DFT results

We ran r2SCAN on the (10-12) surface of HfSc2N3 in P-3m1 (remark: on (10−12), N next to Hf, H to Hf and N) and found that its r2SCAN E_act for NH3_ads dissociation is 0.73 eV and its DFT-r2SCAN transition-state energy for bond cleavage in NH3 is -0.05 eV.

We ran r2SCAN on the (0 2 1) surface of lanthanum monogermanide (LaGe) in Cmcm (remark: on (021), N next to La, H to Ge and La) and found that its r2SCAN E_act for NH3_ads dissociation is 0.72 eV, its adsorption energy ΔE_ads of NH3 dissociated into neighboring fragments, calculated with r2SCAN is -0.89 eV and its DFT-r2SCAN transition-state energy for bond cleavage in NH3 is -0.064 eV.